chalcopyrite AgGaSe$_{2}$ (temperature: 300) was studied in Boltzmann equation in PET-MAD, on a structure that the potential relaxed and DFT didn't, where its proportion of lattice thermal conductivity due to interband phonon tunnelling at 300 K (Boltzmann transport, machine-learned interatomic potential) equals 13.11 %, its 4ph share of the total scattering rate of heat-carrying phonons at 300 K (phonon BTE with an ML potential) equals 28.5 %, its Λ$_{50}$ at 300 K (phonon BTE, MLIP) equals 10.3 nm, its κ$_{lat}$ (a axis, 300 K, MLIP-BTE) equals 0.94 W/(m·K), its lattice thermal conductivity along the b axis at 300 K from the Boltzmann transport equation with a machine-learning potential equals 0.94 W/(m·K) and its c-axis lattice thermal conductivity at 300 K from the Boltzmann transport equation with a machine-learned potential equals 0.83 W/(m·K). Measurements on it find a thermal conductivity of 1.1 W/(m K) (single crystal, in the basal plane) and a thermal conductivity of 1 W/(m K) (single crystal, along c).

Within HSE06, trigonal GaGeO$_{3}$ (P$\bar{3}$1m, trigonal) is found to have a calculated band-gap energy of 3.86 eV.

triclinic C$_{15}$H$_{13}$Br$_{2}$ClN$_{2}$O$_{3}$ (P$\bar{1}$, triclinic) was studied in r²SCAN+rVV10, where its electric field gradient V$_{zz}$ at Cl equals 35.1 ×10²¹ V/m², its EFG asymmetry parameter η at the Cl site equals 0.06, its Cl NQCC (absolute value) equals 69.3 MHz and its highest-frequency Cl NQR line equals 34.7 MHz.

Within r²SCAN+rVV10, monoclinic YMnInSe$_{3}$ (P2$_{1}$/m, monoclinic) is found to have a max. atomic-sphere spin moment m$_{s}$ of 4.11 μB.

EuZnCuGa2 (I212121) was studied in PBEsol, where its magnetic moment per atom equals 1.37 μB/atom.

Zn2KBSe3Cl2 (#155) was studied in r2SCAN, where its softest optical mode frequency at q = 0 (negative if unstable) equals -38.00 cm-1, its average high-frequency dielectric constant equals 4.084, its mean long-wavelength refractive index equals 2.021 and its n$_{e}$ − n$_{o}$ equals -0.345.

tetragonal TiFe$_{4}$Al$_{8}$ (I4/mmm, tetragonal) was studied in r2SCAN, where its magnetic moment per atom equals 0.45 μB/atom.

Gallium on the silicon site (next to 3 Ni and 6 Ti) in hexagonal TiNiSi (P$\bar{6}$2m, hexagonal) (1 in 9) was studied in r2SCAN, where its energy of substitution equals 1.04 eV.

tetragonal LiCuPu$_{2}$O$_{2}$Se$_{2}$ (P$\bar{4}$m2, tetragonal) was studied in r2SCAN, where its effective mass of electrons in the (001) plane equals 2.8 mₑ.

Within HSE06, Nb on Li's site in Li3NbO4 (I-43m) is found to have a triple acceptor level (-2/-3) above E$_{v}$ of 5.19 eV, a triple acceptor level (-2/-3) below E$_{c}$ of 0.46 eV, a transition level (-3/-4) above E$_{v}$ of 5.49 eV and a transition level (-3/-4) below E$_{c}$ of 0.15 eV.

Within r2SCAN, trigonal Zn$_{2}$Ga$_{3}$ (P$\bar{3}$m1, trigonal) is found to have an electric field gradient V$_{zz}$ at Zn of 2.37 ×10²¹ V/m², an EFG asymmetry parameter η at the Zn site of 0.00, a Zn NQCC (absolute value) of 7.00 MHz and a highest-frequency Zn NQR line of 2.10 MHz.

orthorhombic Pd$_{3}$Bi$_{2}$P (Cmcm, orthorhombic) was studied in r2SCAN, where its Fermi-level density of states g(E$_{F}$) in the presence of SOC equals 0.48 per eV per atom.